{"compound": "tetragonal VPdSi₂", "space_group": "P4/mmm", "method": "DFT-PBEsol", "lowest ω_opt(Γ) (< 0 if imaginary) [1/cm]": 53.35}
{"compound": "4H-germanium", "space_group": "P6₃/mmc", "method": "DFT-r2SCAN", "basal-plane hole effective mass [m0]": 0.32, "hole effective mass along the c axis [m0]": 0.48, "lab value": "Ge (Fd-3m): hole mass = 0.36 m_e (single overall value), hole mass = 0.37 m_e (mean value)"}
{"compound": "orthorhombic MnSc₂TeO₈", "space_group": "Cmmm", "system": "(021) facet, half a layer of TeO₂ termination above O", "method": "r2SCAN+U", "site-projected magnetic moment of the outermost Mn atoms [Bohr magnetons]": 3.21}
{"compound": "cubic Sr₁₂Bi₄PN₃", "space_group": "Im3̄m", "method": "r2SCAN+rVV10", "ηQ(N)": 0.00, "absolute value of eQV_zz/h at the nitrogen nucleus [MHz]": 0.872, "position of the highest-frequency peak in the nitrogen NQR spectrum [MHz]": 0.654}
{"compound": "tetragonal Ag₂Bi₂O₂SeS", "space_group": "P4mm", "system": "n-type carriers", "method": "r2SCAN with spin–orbit coupling", "remark": "The undoped crystal's own electrons and holes change the coefficient by 10 μV/K or more up to 10¹⁸ per cm³ at 600 K and up to 10¹⁹ at 900 K, and the second set's often at heavier doping and lower temperature too. Those values hang on the gap, and on giving electrons and holes the same relaxation time. r2SCAN usually makes a gap too narrow. HSE06 gives these bands a gap of 0.92 eV", "maximum power factor divided by relaxation time at 300 K with a Seebeck coefficient magnitude of at least 100 μV/K [×10¹⁰ W/(m K² s)]": 2.0, "maximum power factor divided by relaxation time at 600 K with a Seebeck coefficient magnitude of at least 100 μV/K [×10¹⁰ W/(m K² s)]": 7.5, "maximum power factor divided by relaxation time at 900 K with a Seebeck coefficient magnitude of at least 100 μV/K [×10¹⁰ W/(m K² s)]": 14}
{"compound": "orthorhombic yttrium tungstate", "space_group": "Pbcn", "method": "r2SCAN0", "computed Eg [eV]": 6.99}
{"compound": "monoclinic CaH₂P₄O₁₂", "space_group": "P2₁/c", "system": "300 K", "method": "DFT-r2SCAN", "median MFP of heat-carrying phonons [nm]": 14, "median speed of heat-carrying phonons [km s⁻¹]": 2.4}
{"compound": "tetragonal MnNi₂PdN", "space_group": "P4/mmm", "method": "r2SCAN with spin–orbit coupling", "Ni orbital moment for magnetization along the c axis [Bohr magnetons]": 0.033, "Ni orbital magnetic moment (spin quantization axis along a) [Bohr magnetons]": 0.034, "Pd orbital magnetic moment (spin quantization axis along a) [Bohr magnetons]": 0.027}